formula & space group & theory & interband ε2 (3 eV) & interband ε2 (5 eV) \\
\hline
Ti3Al4C6 & R-3m & r²SCAN & 9.4 & 8.7 \\